Rb2NaBiBr6 (space group P21/c) by r2SCAN+rVV10 => avg. Bader vol. (Rb) 28.9 Å3, avg. Bader vol. (Na) 9.4 Å3, avg. Bader vol. (Bi) 21.6 Å3, avg. Bader vol. (Br) 42.1 Å3
monoclinic C8H18N4O6 (space group P2_1/c, monoclinic) by r2SCAN+rVV10 => avg. Bader vol. (C) 6.5 Å3, avg. Bader vol. (H) 5.0 Å3, avg. Bader vol. (O) 15.7 Å3, avg. Bader vol. (N) 13.0 Å3
tetragonal MgCoSb (space group P4/nmm, tetragonal) by r²SCAN => avg. Bader vol. (Mg) 6.3 Å3, avg. Bader vol. (Co) 15.6 Å3, avg. Bader vol. (Sb) 32.6 Å3
Ca3NiSn4 (space group Pmmn) by r²SCAN => avg. Bader vol. (Ca) 15.7 Å3, avg. Bader vol. (Ni) 19.8 Å3, avg. Bader vol. (Sn) 35.6 Å3
TlScGeCl6 (space group P312) by r2SCAN+rVV10 => avg. Bader vol. (Tl) 32.4 Å3, avg. Bader vol. (Sc) 9.7 Å3, avg. Bader vol. (Ge) 16.1 Å3, avg. Bader vol. (Cl) 32.6 Å3
orthorhombic InAlO3 (space group Pnma, orthorhombic) by r²SCAN => avg. Bader vol. (In) 11.0 Å3, avg. Bader vol. (Al) 3.2 Å3, avg. Bader vol. (O) 11.6 Å3
orthorhombic ScHf3Ir4 (space group Pmmm, orthorhombic) by r²SCAN => avg. Bader vol. (Sc) 9.6 Å3, avg. Bader vol. (Hf) 12.3 Å3, avg. Bader vol. (Ir) 22.7 Å3
La4PTe3 (space group I4/mmm) by r2SCAN+rVV10 => avg. Bader vol. (La) 24.3 Å3, avg. Bader vol. (P) 36.1 Å3, avg. Bader vol. (Te) 41.7 Å3
trigonal Zr2Ni6Ga (space group P-3m1, trigonal) by r²SCAN => avg. Bader vol. (Zr) 13.4 Å3, avg. Bader vol. (Ni) 13.3 Å3, avg. Bader vol. (Ga) 13.2 Å3
orthorhombic Pd6Au5Bi (space group Immm, orthorhombic) by r²SCAN => avg. Bader vol. (Pd) 15.6 Å3, avg. Bader vol. (Au) 17.9 Å3, avg. Bader vol. (Bi) 18.0 Å3
Tl2PdBr3Cl (space group Amm2) by r2SCAN+rVV10 => avg. Bader vol. (Tl) 30.4 Å3, avg. Bader vol. (Pd) 22.3 Å3, avg. Bader vol. (Br) 33.9 Å3, avg. Bader vol. (Cl) 28.5 Å3
orthorhombic Mg5Ga6 (space group Cmmm, orthorhombic) by r²SCAN => avg. Bader vol. (Mg) 7.4 Å3, avg. Bader vol. (Ga) 29.9 Å3